Task: estimate the GGA-PBEsol result for HgZn3Se2Te2 [Amm2, No. 38].
Answer: enthalpy of formation -0.41 eV/atom

Q: What does r²SCAN give for Ag2CsAsO4 [I-42m, No. 121]?
A: The enthalpy of formation is -1.12 eV/atom.

Q: What does r²SCAN give for Cu2BaS2 [I4_1/amd, No. 141]?
A: The enthalpy of formation is -1.08 eV/atom.

Task: estimate the r²SCAN result for NaKPo [P4/nmm, No. 129].
Answer: enthalpy of formation -1.07 eV/atom

Q: What does GGA-PBEsol give for Sc3Ni2Si4 [C2/m]?
A: The enthalpy of formation is -0.89 eV/atom.

Q: What does r2SCAN+U give for V2Mg3O5 [R-3m, No. 166]?
A: The enthalpy of formation is -2.68 eV/atom.

Task: estimate the r²SCAN result for CuGd2O4 [Cmce, No. 64].
Answer: enthalpy of formation -2.88 eV/atom

Task: estimate the DFT-LDA result for Bi3TeS2 [P-3m1, No. 164] (remark: doubtful: it includes the strain energy of another functional's geometry).
Answer: enthalpy of formation -0.36 eV/atom

Task: estimate the PET-OMat-S (machine-learned potential) result for Cu2GeTe3 [Imm2, No. 44].
Answer: enthalpy of formation -0.10 eV/atom
Experiment gives Cu2GeTe3 (phase not stated) a formation enthalpy of -92 kJ/mol (298 K, EMF).

Q: What does GGA-PBEsol give for SnAg4Mg2GeSe8 [C2, No. 5]?
A: The enthalpy of formation is -0.43 eV/atom.

Q: What does r2SCAN+U give for La5NiFe4O15 [C2/m]?
A: The enthalpy of formation is -2.76 eV/atom.

Task: estimate the r2SCAN+rVV10 result for CaTeSe2 [P4/mmm, No. 123].
Answer: enthalpy of formation -1.08 eV/atom

Q: What does r²SCAN give for UZnCaO5 [P2_1/m, No. 11]?
A: The enthalpy of formation is -2.97 eV/atom.

Task: estimate the r²SCAN result for Ca2Au [C2/m].
Answer: enthalpy of formation -0.61 eV/atom

Q: What does GGA-PBEsol give for MoAs2 [C2/m, No. 12] (started as C2/m)?
A: The enthalpy of formation is -0.31 eV/atom.

Task: estimate the r2SCAN+rVV10 result for Ca3SbN [Pm-3m, No. 221].
Answer: enthalpy of formation -1.33 eV/atom

Q: What does r²SCAN give for AlIr3Ca2 [R-3m, No. 166]?
A: The enthalpy of formation is -0.64 eV/atom.

Task: estimate the r²SCAN result for ZnGaAlSe4 [I-4].
Answer: enthalpy of formation -0.87 eV/atom

Q: What does r²SCAN give for AlAu6Ba [P4/mmm, No. 123]?
A: The enthalpy of formation is -0.41 eV/atom.

Task: estimate the r²SCAN result for CuWTi [P4/nmm, No. 129].
Answer: enthalpy of formation -0.12 eV/atom

Q: What does BLYP give for HgCd4S2Se3 [R3m, No. 160] (remark: doubtful: it includes the strain energy of another functional's geometry)?
A: The enthalpy of formation is -0.60 eV/atom.

Task: estimate the r²SCAN result for BaSiN2 [Cmce, No. 64].
Answer: enthalpy of formation -1.37 eV/atom

Task: estimate the r2SCAN+U+rVV10 result for N2H8MoF6 [P-3m1, No. 164].
Answer: enthalpy of formation -1.52 eV/atom

Task: estimate the HSE result for AlB2N2P [P3m1, No. 156] (remark: doubtful: it includes the strain energy of another functional's geometry).
Answer: enthalpy of formation -0.66 eV/atom